DFT results

tetragonal Zn2BaLi6 in P4/mmm | DFT-PBEsol | cell volume V: 197.6 Å³ | number of formula units Z: 1
CaHfGa in P4/nmm | DFT (r2SCAN) | cell volume V (Z = 2): 150.8 Å³
orthorhombic InPb2TlSe4 in Cmmm | DFT (r2SCAN) | cell volume V (Z = 2): 455.4 Å³ | volume per atom: 28.46 Å³
orthorhombic AlGa6NSb6 in Imm2 | HISS | cell volume V (Z = 2): 703.1 Å³ | volume per atom: 25.11 Å³
triclinic PdMn8Sr8Na7H48 in P1 | DFT (r2SCAN) | cell volume V (72 atoms): 812.9 Å³
cubic Ir4W3MoZr4Hf4 in P-43m | DFT (r2SCAN) | cell volume V: 284.1 Å³ | number of atoms in the cell: 16
orthorhombic ZnBa2As2 in Ibam | hybrid DFT (HSE06) | cell volume V: 615.4 Å³ | number of atoms in the cell: 20 | volume per atom: 30.77 Å³
Sc2TeSe in P63/mmc | DFT-PBEsol | cell volume V (8 atoms): 173.6 Å³
orthorhombic Hf2CuCeN4 in Cmcm | PET-OMat-S (machine-learned potential) | cell volume V: 393.9 Å³ | number of formula units Z: 4 | volume per atom: 12.31 Å³
tetragonal SnCu2Au2 in I4mm | DFT-PBEsol | cell volume V (10 atoms): 160.6 Å³
monoclinic Ga5InPAs5 in Cm | PET-OMat-S (machine-learned potential) | cell volume V: 581.9 Å³ | number of formula units Z: 2
rhombohedral Al2PtSr in R3m | DFT-PBEsol | cell volume V (hexagonal axes): 276.0 Å³ | number of formula units Z: 3 | volume per atom: 23.00 Å³